{"compound": "AgRhS2", "space_group": "R3m", "method": "DFT (r2SCAN)", "gap slope with pressure [meV/GPa]": 18.3, "theoretical gap slope with log volume [eV]": -1.83, "theoretical least direct gap slope with log volume [eV]": -1.34, "hydrostatic bulk modulus [GPa]": 100}
{"compound": "Y₃(BO₃)S₃", "space_group": "P-1", "method": "DFT (r2SCAN)", "gap slope with pressure [meV/GPa]": -21.5, "theoretical gap slope with log volume [eV]": 2.16, "theoretical least direct gap slope with log volume [eV]": 2.06, "hydrostatic bulk modulus [GPa]": 101}